DFT results

| compound | space group | case | theory | remark | result |
|---|---|---|---|---|---|
| GaAg$_{12}$Mg$_3$ | P4/mmm | - | r2SCAN meta-GGA | - | electrons per atom (filled shells, Ag 4d) 9.9; band centre from the Fermi level (filled shells, Ag 4d) -5.11 eV; electrons per atom (filled shells, Ga 4s) 1.5; band centre from the Fermi level (filled shells, Ga 4s) -6.32 eV; electrons per atom (filled shells, Ga 4p) 2.7; band centre from the Fermi level (filled shells, Ga 4p) -3.24 eV |
| Fe$_2$Se$_3$ | C2/m | - | r2SCAN meta-GGA | - | elastic constant (C46) -2.5 GPa |
| PtCa$_8$N$_4$ | F$\bar{4}$3m | - | r2SCAN meta-GGA | - | cohesive energy with spin-orbit coupling 3.98 eV/atom |
| Al$_6$NiCo$_3$Ti$_2$ | I4mm | - | MACE-MPA-0 (machine-learned potential) | - | transverse speed of sound in a polycrystal 4.113 km/s; elastic Debye temperature 577.4 K |
| LiNa$_3$P$_2$O$_7$ | C222$_1$ | - | r2SCAN shifted to the HSE06 gap | - | refractive index at long wavelengths 1.53; electronic permittivity 2.34; refractive index at 589 nm 1.54; birefringence at long wavelengths 0.009; birefringence at 589 nm 0.009; Abbe number 81 |
| Nb2MoRu | P4/mmm | - | OFR2 | - | volume 16.0 Å³ per atom |
| MgCdGe2P4 | I-4 | temperature: 300, mass of: Mg, mass: 65.4 | Boltzmann equation in the hybrid HSE06, with Mg's mass set to 65.4 | - | mean lattice thermal conductivity at 300 K by the Boltzmann equation in HSE06, with one element's mass changed 17.51 W/(m K); lattice thermal conductivity in its best direction at 300 K by the Boltzmann equation in HSE06, with one element's mass changed 17.57 W/(m K); lattice thermal conductivity in its worst direction at 300 K by the Boltzmann equation in HSE06, with one element's mass changed 17.41 W/(m K); ratio of the best direction's lattice thermal conductivity to the worst's at 300 K by the Boltzmann equation in HSE06, with one element's mass changed 1.01; mean lattice thermal conductivity with one isotope of each element at 300 K by the Boltzmann equation in HSE06, with one element's mass changed 18.43 W/(m K); mean width of the phonons, as a share of their frequency, at 300 K by the Boltzmann equation in HSE06, with one element's mass changed 0.70 % |
| α-Al$_2$O$_3$ | - | hafnium–lanthanum complex (Hf$_{\mathrm{Al}}$–La$_{\mathrm{Al}}$) | HSE06 hybrid DFT | Hf_Al–La_Al(+3) may not be converged | binding energy (positive if they attract) (Hf_Al(+1) + La_Al(+2) → Hf_Al–La_Al(+3)) -0.21 eV |
| CuMnIO6 | P42nm | - | r2SCAN meta-GGA | - | nearest neighbours (I–O) 1.90 Å; nearest neighbours (Mn–O) 1.94 Å; nearest neighbours (Cu–O) 2.00 Å |
| ZnCa$_2$PN | P2$_1$/m | - | GW (G0W0 from r2SCAN) | - | computed band gap 2.00 eV |
| IrRhBa$_2$Si$_2$ | P$\bar{4}$m2 | - | r2SCAN+rVV10 | - | field gradient's asymmetry (Ba) 0.07; field gradient Vzz (Rh) 2.15 ×10²¹ V/m²; field gradient's asymmetry (Rh) 0.00; field gradient Vzz (Si) 0.52 ×10²¹ V/m² |
| Ag3Ge5As6 | I-43m | - | HSE06 hybrid DFT | - | computed band gap 0.96 eV |